First-principles data

crystal, theory, remark, electron barrier [eV], hole barrier [eV]
Fm-3m ScSb(100) on Pbcn AlTaO4(010), r²SCAN+rVV10 with HSE06 band edges, this method failed a lab check: a barrier's change between two metals on one substrate, 0.575, 4.41